Ta2MoTe6 (C2/m); r2SCAN+rVV10; states at the Fermi level per eV per atom of its element (Ta 5d): 0.36; states at the Fermi level per eV per atom of its element (Mo 4d): 0.47; states at the Fermi level per eV per atom of its element (Te 5s): 0.006; states at the Fermi level per eV per atom of its element (Te 5p): 0.19
EuNi2Ga3 (Cmcm); DFT-r2SCAN; states at the Fermi level per eV per atom of its element (Eu 5d): 0.55; states at the Fermi level per eV per atom of its element (Eu 4f): 0.73; states at the Fermi level per eV per atom of its element (Ni 3d): 0.55; states at the Fermi level per eV per atom of its element (Ga 4s): 0.028; states at the Fermi level per eV per atom of its element (Ga 4p): 0.32
Ti4Mn2Si5 (Ibam); DFT-r2SCAN; states at the Fermi level per eV per atom of its element (Ti 3d): 0.61; states at the Fermi level per eV per atom of its element (Mn 3d): 0.45; states at the Fermi level per eV per atom of its element (Si 3p): 0.076
YbNi2B2C (I4/mmm); DFT-r2SCAN; states at the Fermi level per eV per atom of its element (Yb 5d): 0.23; states at the Fermi level per eV per atom of its element (Yb 4f): 1.35; states at the Fermi level per eV per atom of its element (Ni 3d): 0.28; states at the Fermi level per eV per atom of its element (B 2p): 0.12; states at the Fermi level per eV per atom of its element (C 2p): 0.17
Mn2ZrNbO8 (Cmmm); r2SCAN+U; states at the Fermi level per eV per atom of its element (Mn 3d): 0.43; states at the Fermi level per eV per atom of its element (Zr 4d): 0.056; states at the Fermi level per eV per atom of its element (Nb 4d): 0.098; states at the Fermi level per eV per atom of its element (O 2p): 0.085
LaAu5 (P6/mmm); DFT-r2SCAN; states at the Fermi level per eV per atom of its element (La 5d): 0.84; states at the Fermi level per eV per atom of its element (La 4f): 0.10; states at the Fermi level per eV per atom of its element (Au 5d): 0.11
Ba3La2PuTe6 (C2/m); r2SCAN+rVV10; states at the Fermi level per eV per atom of its element (Ba 5d): 0.48; states at the Fermi level per eV per atom of its element (La 5d): 1.04; states at the Fermi level per eV per atom of its element (La 4f): 0.15; states at the Fermi level per eV per atom of its element (Pu 6d): 0.44; states at the Fermi level per eV per atom of its element (Pu 5f): 1.35; states at the Fermi level per eV per atom of its element (Te 5s): 0.002
YbPt2Si (Pnma); DFT-r2SCAN; states at the Fermi level per eV per atom of its element (Yb 5d): 0.41; states at the Fermi level per eV per atom of its element (Yb 4f): 3.98; states at the Fermi level per eV per atom of its element (Pt 5d): 0.21; states at the Fermi level per eV per atom of its element (Si 3p): 0.27
Ca2PdSi (P21/m); DFT-r2SCAN; states at the Fermi level per eV per atom of its element (Ca 3d): 0.17; states at the Fermi level per eV per atom of its element (Pd 4d): 0.14; states at the Fermi level per eV per atom of its element (Si 3p): 0.42
ZrCu2Zn3 (P63/mmc); DFT-r2SCAN; states at the Fermi level per eV per atom of its element (Zr 4d): 1.19; states at the Fermi level per eV per atom of its element (Cu 3d): 0.080; states at the Fermi level per eV per atom of its element (Zn 3d): 0.010
Mg6Ni16As7 (Fm-3m); DFT-r2SCAN; states at the Fermi level per eV per atom of its element (Ni 3d): 0.48; states at the Fermi level per eV per atom of its element (As 4s): 0.054; states at the Fermi level per eV per atom of its element (As 4p): 0.29
Ca2Pd5P2 (P4/mmm); DFT-r2SCAN; states at the Fermi level per eV per atom of its element (Ca 3d): 0.13; states at the Fermi level per eV per atom of its element (Pd 4d): 0.18; states at the Fermi level per eV per atom of its element (P 3p): 0.27
Y5GaS4 (I4/m); DFT-r2SCAN; states at the Fermi level per eV per atom of its element (Y 4d): 0.44; states at the Fermi level per eV per atom of its element (Ga 4s): 0.004; states at the Fermi level per eV per atom of its element (Ga 4p): 0.26; states at the Fermi level per eV per atom of its element (S 3p): 0.057
Sr2MgIr3Ga4 (P-4m2); DFT-r2SCAN; states at the Fermi level per eV per atom of its element (Sr 4d): 0.38; states at the Fermi level per eV per atom of its element (Ir 5d): 0.54; states at the Fermi level per eV per atom of its element (Ga 4s): 0.068; states at the Fermi level per eV per atom of its element (Ga 4p): 0.51
Sc5Ge2Sb2 (Cmce); DFT-r2SCAN; states at the Fermi level per eV per atom of its element (Sc 3d): 1.21; states at the Fermi level per eV per atom of its element (Ge 4s): 0.005; states at the Fermi level per eV per atom of its element (Ge 4p): 0.067; states at the Fermi level per eV per atom of its element (Sb 5s): 0.006; states at the Fermi level per eV per atom of its element (Sb 5p): 0.054
Sr2PtGe3 (Pmm2); DFT-r2SCAN; states at the Fermi level per eV per atom of its element (Sr 4d): 0.32; states at the Fermi level per eV per atom of its element (Pt 5d): 0.30; states at the Fermi level per eV per atom of its element (Ge 4s): 0.014; states at the Fermi level per eV per atom of its element (Ge 4p): 0.32